Calculated properties

r²SCAN+rVV10 gives In2TeSe2 (R-3m) a volume of the conventional unit cell (hexagonal axes) of 408.2 Å³ and a number of formula units Z of 3.

r²SCAN+D3(BJ) predicts that Cd₅BeS₃Se₃ (#156) has a unit cell volume of 298.6 Å³ and a number of atoms in the cell of 12.